Calculated properties

| formula | symmetry | theory | result |
|---|---|---|---|
| CsGe | I41/acd | DFT-r2SCAN | E_form -0.3 eV/atom |
| Y2SiTe | R-3m | DFT-HSE06 | theoretical VBM–CBM gap 0.0 eV |